DFT-r2SCAN gives W8Cr (space group I4/mmm) a unit cell volume of 278.5 Å³ and a number of formula units Z of 2.

DFT-r2SCAN predicts that Pd6AuSn2 (space group C2/m) has a unit cell volume (18 atoms) of 293.8 Å³ and a volume per atom of 16.32 Å³.

DFT-r2SCAN gives Sc17RuMo2SbO36 (space group P1) a unit cell volume (Z = 1) of 641.2 Å³.

DFT-r2SCAN predicts that TlSr2NbO6 (space group P2_1/c) has a unit cell volume (Z = 2) of 280.2 Å³.

HSEsol gives NbNiCo4 (space group F-43m) a unit cell volume of 286.1 Å³, a number of formula units Z of 4 and a volume per atom of 11.92 Å³.

SevenNet-0 (machine-learned potential) gives Sr2SnF8 (space group C2/m) a unit cell volume (Z = 2) of 362.6 Å³.

DFT-r2SCAN predicts that BaGa2Ge2 (space group Cmcm) has a unit cell volume of 483.4 Å³ and a number of atoms in the cell of 20.

r2SCAN+D3(BJ)-ATM gives AlIn2Ga5As8 (space group I-4m2) a unit cell volume (32 atoms) of 763.4 Å³.

DFT-PBEsol predicts that InAl2P3 (space group P3m1) has a unit cell volume of 132.1 Å³ and a number of formula units Z of 1.

DFT-r2SCAN predicts that Na2AgAuSe2 (space group P-6m2) has a unit cell volume (6 atoms) of 136.2 Å³ and a volume per atom of 22.70 Å³.

DFT-r2SCAN predicts that Cr5C4N (space group Amm2) has a unit cell volume (20 atoms) of 162.2 Å³ and a volume per atom of 8.110 Å³.

r2SCAN+rVV10 predicts that YZrTaO6 (space group P4_2nm) has a unit cell volume of 233.3 Å³ and a number of atoms in the cell of 18.